Formula	Space group	Method	Result
CoCu3	C2/m	PBEsol+DMFT	Sommerfeld constant 32.288 mJ/(mol K²)
C8H20Br2CoO6	P-1	r2SCAN+rVV10	constant-volume heat capacity at 50 K 92 J/(mol K); constant-volume heat capacity at 100 K 170 J/(mol K); constant-volume heat capacity at 200 K 266 J/(mol K); constant-volume heat capacity at 298 K 348 J/(mol K); constant-volume heat capacity at 600 K 555 J/(mol K); constant-volume heat capacity at 1000 K 699 J/(mol K)
Nb6IrAu	Pm-3	r2SCAN meta-GGA	convex hull distance ΔE_hull 2 meV/atom; atomization energy per atom 6.45 eV/atom; density of states at the Fermi energy 0.81 per eV per atom; band value of the electronic specific heat coefficient 15.20 mJ/(mol K²); D_calc 11.31 g/cc; spin-orbit-corrected formation energy per atom -0.331 eV/atom
Cu₂Se₂SnTe₂Zn	No. 42	r2SCAN+rVV10	constant-volume heat capacity at 50 K 80.8 J/(mol K); constant-volume heat capacity at 100 K 145.6 J/(mol K); constant-volume heat capacity at 200 K 183.2 J/(mol K); constant-volume heat capacity at 298 K 192.0 J/(mol K); constant-volume heat capacity at 600 K 197.6 J/(mol K); constant-volume heat capacity at 1000 K 199.2 J/(mol K)
Ge₄Pt₃	No. 12	r2SCAN meta-GGA	convex hull distance ΔE_hull 72 meV/atom; atomization energy per atom 5.01 eV/atom; density of states at the Fermi energy 0.29 per eV per atom; band value of the electronic specific heat coefficient 4.83 mJ/(mol K²); D_calc 11.82 g/cc; spin-orbit-corrected formation energy per atom -0.333 eV/atom
Fe₂Ta₂Y	No. 139	r2SCAN meta-GGA	convex hull distance ΔE_hull 196 meV/atom; atomization energy per atom 5.75 eV/atom; density of states at the Fermi energy 0.46 per eV per atom; band value of the electronic specific heat coefficient 5.40 mJ/(mol K²); D_calc 10.43 g/cc; spin-orbit-corrected formation energy per atom 0.115 eV/atom
Ge₂NiY	No. 63	r2SCAN meta-GGA	phonon entropy at 50 K 12.4 J/(mol K); phonon entropy at 100 K 44.4 J/(mol K); phonon entropy at 200 K 98.0 J/(mol K); phonon entropy at 298 K 134.4 J/(mol K); phonon entropy at 600 K 202.0 J/(mol K); phonon entropy at 1000 K 252.4 J/(mol K)
AsCu₂O₄	No. 141	r2SCAN meta-GGA	convex hull distance ΔE_hull 50 meV/atom; atomization energy per atom 4.10 eV/atom; density of states at the Fermi energy 0.40 per eV per atom; band value of the electronic specific heat coefficient 6.65 mJ/(mol K²); D_calc 5.57 g/cc
PtSbSi	No. 61	r2SCAN meta-GGA	constant-volume heat capacity at 50 K 18.9 J/(mol K); constant-volume heat capacity at 100 K 42.3 J/(mol K); constant-volume heat capacity at 200 K 61.8 J/(mol K); constant-volume heat capacity at 298 K 68.1 J/(mol K); constant-volume heat capacity at 600 K 73.2 J/(mol K); constant-volume heat capacity at 1000 K 74.1 J/(mol K)
PdPtSeTe₃	No. 156	PBEsol+DMFT	Sommerfeld constant 7.152 mJ/(mol K²)
La2Pt4InSb3	P-4m2	r2SCAN meta-GGA	convex hull distance ΔE_hull 35 meV/atom; atomization energy per atom 5.06 eV/atom; density of states at the Fermi energy 0.36 per eV per atom; band value of the electronic specific heat coefficient 8.4 mJ/(mol K²); D_calc 11.24 g/cc; spin-orbit-corrected formation energy per atom -0.971 eV/atom
Sc3Cu8Ag	P3m1	r2SCAN meta-GGA	convex hull distance ΔE_hull 9 meV/atom; atomization energy per atom 4.06 eV/atom; density of states at the Fermi energy 0.68 per eV per atom; band value of the electronic specific heat coefficient 19.2 mJ/(mol K²); D_calc 7.26 g/cc